Crystal & Symmetry & System & Method & Result \\
\hline
Nb2SnC MAX phase & P63/mmc & - & DFT-r2SCAN & phonon energy ħω below which 50% of the resistivity ρ(77 K) arises 16 meV \\
Ge (germanium) & - & Na$_{\mathrm{i}}$ diffusion, diamond-cubic, q=+1 & RPA+ on HSE06's orbitals & migration barrier in all three dimensions 0.97 eV \\
burpalite (Na$_{2}$CaZrSi$_{2}$O$_{7}$F$_{2}$) & - & H at an interstitial site, in the growth that favours it most & r2SCAN with HSE06 band edges & defect formation enthalpy with the Fermi energy at midgap 0.83 eV \\
Ba$_{2}$Au$_{3}$Al$_{4}$Si & P-4m2 & - & DFT-r2SCAN & R(450 nm) 51 %; R(550 nm) 58 %; R(633 nm) 58 %; R(650 nm) 58 % \\